DFT results

Calculations on Fe4VMg (F-43m) with r²SCAN yield a unit cell volume (Z = 4) of 321.6 Å³.

With r²SCAN+rVV10, we obtain for CuSbSe2 (Pm) a unit cell volume (Z = 1) of 100.2 Å³.

With SevenNet-l3i5 (machine-learned potential), we obtain for Y2O3 (P-4m2) a unit cell volume (5 atoms) of 80.26 Å³ and a volume per atom of 16.05 Å³.

With PBE, we obtain for Ta3NiC4 (Immm) a unit cell volume (16 atoms) of 165.6 Å³.

With r²SCAN, we obtain for Ga2Sc3 (I4/mmm) a unit cell volume (Z = 2) of 198.7 Å³.

Calculations on BaPtPb (P-6m2) with PBE yield a unit cell volume of 93.76 Å³ and a number of atoms in the cell of 3.

Calculations on YNiSb (P63/mmc) with HSE06 yield a unit cell volume of 124.9 Å³, a number of atoms in the cell of 6 and a volume per atom of 20.82 Å³.

Calculations on Mn6HfGe6 (P6/mmm) with PBEsol yield a unit cell volume (13 atoms) of 175.6 Å³ and a volume per atom of 13.51 Å³.

With r²SCAN, we obtain for CuAl2Si2As5 (P1) a unit cell volume of 642.9 Å³, a number of formula units Z of 3 and a volume per atom of 21.43 Å³.

Calculations on diamond-cubic Ge (Fd-3m) with LAK yield a unit cell volume (8 atoms) of 191.9 Å³.

With HSE06, we obtain for Nb3Zn (Pm-3m) a unit cell volume of 67.81 Å³, a number of atoms in the cell of 4 and a volume per atom of 16.95 Å³.

With r²SCAN, we obtain for LiClO4 (Pnma) a unit cell volume of 283.0 Å³, a number of formula units Z of 4 and a volume per atom of 11.79 Å³.

With SCAN, we obtain for AgRbO2 (Pmmm) a unit cell volume (Z = 1) of 68.66 Å³.

Calculations on Al3ScGe3 (R-3) with r²SCAN yield a unit cell volume (hexagonal axes) of 858.5 Å³ and a number of formula units Z of 6.

With r²SCAN+U, we obtain for Ti5B12O26 (C2) a unit cell volume of 708.6 Å³ and a number of atoms in the cell of 86.

Calculations on Cu2MgSnSe4 (I-42m) with r²SCANh yield a unit cell volume of 383.0 Å³ and a number of formula units Z of 2.

Calculations on KHCO3 (P1) with r²SCAN yield a unit cell volume of 79.68 Å³, a number of atoms in the cell of 6 and a volume per atom of 13.28 Å³.

With SCAN+rVV10, we obtain for SnTaMoSe6 (P3m1) a unit cell volume of 206.7 Å³ and a number of atoms in the cell of 9.

Calculations on Na2Si2O5 (P4/mmm) with LDA yield a unit cell volume of 84.48 Å³ and a number of atoms in the cell of 9.

With r²SCAN, we obtain for CuTi2 (Fmmm) a unit cell volume of 182.4 Å³ and a number of atoms in the cell of 12.

Calculations on matlockite-type BaFI with PBE yield a unit cell volume (6 atoms) of 182.2 Å³ and a volume per atom of 30.37 Å³.

Calculations on Sn2PdSr (Cmcm) with PBEsol yield a unit cell volume (Z = 4) of 409.8 Å³.

With r²SCAN, we obtain for GaAlCu2STe3 (P1) a unit cell volume of 199.1 Å³, a number of formula units Z of 1 and a volume per atom of 24.89 Å³.

With r²SCAN-L, we obtain for beta-HgS (F-43m) a unit cell volume of 213.9 Å³, a number of formula units Z of 4 and a volume per atom of 26.74 Å³.

Calculations on GaSb (I-4m2) with rev-vdW-DF2 yield a unit cell volume of 99.06 Å³ and a number of atoms in the cell of 4.

Calculations on M-type TaLuO4 (C2/c) with r²SCAN+rVV10 yield a unit cell volume of 281.1 Å³, a number of atoms in the cell of 24 and a volume per atom of 11.71 Å³.

Calculations on ordered In0.5Al0.5As (P3m1) with PBE yield a unit cell volume of 105.6 Å³ and a number of atoms in the cell of 4.

With rVV10, we obtain for TaCrSe2Te2 (P-6m2) (remark: not the ground state) a unit cell volume (6 atoms) of 148.0 Å³.

Calculations on RhNaSe2 (R-3m) with PET-MAD-S 1.6 (machine-learned potential) yield a unit cell volume (hexagonal axes, 12 atoms) of 243.4 Å³ and a volume per atom of 20.28 Å³.

Calculations on La2OCl (R-3m) with HSE03+SOC yield a unit cell volume (hexagonal axes) of 251.7 Å³ and a number of atoms in the cell of 12.

With PBEsol, we obtain for TiPO4 (Cmcm) a unit cell volume of 255.2 Å³ and a number of atoms in the cell of 24.

Calculations on InAg2Pt (I-4m2) with LDA (remark: doubtful: it relaxed to a cell whose proportions differ from the given one's by over 8%) yield a unit cell volume of 131.2 Å³, a number of atoms in the cell of 8 and a volume per atom of 16.40 Å³.